NiSO4 (space group P21/m, no. 11), evaluated at temperature T = 600 K | r2SCAN+U+rVV10 | median free path (heat carriers) 8.8 nm | median speed (heat carriers) 2.8 km/s | median lifetime (heat carriers) 2.7 ps
Zn2SnSe4 (space group I-4), at 600 K | r2SCAN+rVV10 | median free path (heat carriers) 34 nm | median speed (heat carriers) 2.0 km/s | median lifetime (heat carriers) 16 ps